Calculated properties

formula  space group  case  functional  remark  result
orthorhombic SrLa₂Pd₄Ge₄  Immm  -  r²SCAN  -  E_form -0.89 eV per atom
Cr4Fe2AlGa  Pmmn  -3% biaxial strain in the (010) plane, other dimensions held  MS-PBEl  -  computed bandgap energy 0.00 eV
Ca2Bi2Se5  P-3m1  -  r2SCAN + SOC  The undoped crystal's own electrons and holes change the coefficient by 10 μV/K or more up to 10¹⁸ per cm³ at 600 K and up to 10¹⁹ at 900 K, and the second set's often at heavier doping and lower temperature too. Those values, of which some even have their sign reversed, hang on the gap, and on giving electrons and holes the same relaxation time. r2SCAN usually makes a gap too narrow. HSE06 gives these bands a gap of 0.72 eV  Seebeck coefficient α at room temperature without doping -279 uV/K; Seebeck coefficient α at 600 K without doping -150 uV/K; Seebeck coefficient α at 900 K without doping -125 uV/K
Ta₂N(101̄0) on ZrSe₃(001)  -  -  r2SCAN+rVV10 with HSE06 band edges  this method failed a lab check: a barrier's change between two metals on one substrate  E_c − E_F at the interface 0.06 eV; E_F − E_v at the interface 0.88 eV
cubic SmRh₃C  Pm3̄m  -  r²SCAN  -  E_form -0.50 eV per atom
Zr5Co2Pt  I4/mcm  -  r²SCAN  -  nearest-neighbour spacing d(Co–Co) 2.55 Å; nearest-neighbour Zr–Co distance 2.66 Å; nearest-neighbour Zr–Pt distance 2.90 Å
Ca3In11  Immm  -  r²SCAN  -  elastic stiffness constant C44 9.9 GPa; elastic stiffness constant C55 14.7 GPa; elastic stiffness constant C66 7.4 GPa
CaSe(100) with a SrGa₄O₇(100) overlayer  -  -  r2SCAN+rVV10  -  work per unit area to separate the interface into two free surfaces 1.21 J/m2; shortest nearest-neighbour distance across the interface 2.25 Å; interface dipole 1.54 eV